Tm2Mn3Ge5 [P4/mnc]; r2SCAN; volume of the unit cell (40 atoms): 686.4 Å³
InAlSbAs [R3m]; PET-MAD-S 1.6 (machine-learned potential); volume of the conventional unit cell (hexagonal axes): 343.4 Å³; number of formula units Z: 3
ZrPtSiP [P4/nmm]; MACE-MPA-0 (machine-learned potential); volume of the unit cell (8 atoms): 130.2 Å³; volume per atom: 16.27 Å³
WMoS3Te [P3m1]; HSE06+D3(BJ); volume of the unit cell: 108.4 Å³; number of formula units Z: 1
MgCuSiO4 [Imma]; r2SCAN; unit cell volume (Z = 4): 269.0 Å³
ordered Hf0.5Ti0.5O2 [P-421m]; PBE+U; conventional cell volume: 141.5 Å³; number of atoms in the cell: 12
NiIn2 [Fddd]; PBEsol; unit-cell volume (48 atoms): 861.0 Å³
Ni4Al3Si5 [R3m]; OFR2; volume of the unit cell (hexagonal axes): 484.2 Å³; number of atoms in the cell: 36